Q: What does r²SCAN+rVV10 give for C12H19NNiSi (space group P-1)?
A: The n(N 2p) per atom summed over filled states is 3.0, the normalized first moment of the occupied N 2p projected density of states about the VBM is -4.66 eV, the n(H 1s) per atom summed over filled states is 0.6, the normalized first moment of the occupied H 1s projected density of states about the VBM is -5.71 eV, the n(Ni 3d) per atom summed over filled states is 8.7 and the normalized first moment of the occupied Ni 3d projected density of states about the VBM is -1.63 eV.